Simulation summary

When double perovskite Sr$_2$GdRuO$_6$ is calculated with DFT (r2SCAN), the number of 2p electrons per oxygen atom in filled states is 5.0 and the DOS-weighted average of E − E$_{VBM}$ over occupied O 2p states is -2.51 eV. When C$_{13}$H$_{12}$N$_4$O$_2$S$_2$ (space group P$\bar{1}$, No. 2) is calculated with r2SCAN+rVV10, the number of 2p electrons per carbon atom in filled states is 2.7, the DOS-weighted average of E − E$_{VBM}$ over occupied C 2p states is -5.21 eV, the number of 1s electrons per hydrogen atom in filled states is 0.7, the DOS-weighted average of E − E$_{VBM}$ over occupied H 1s states is -5.50 eV, the number of 2p electrons per oxygen atom in filled states is 4.1 and the DOS-weighted average of E − E$_{VBM}$ over occupied O 2p states is -5.22 eV.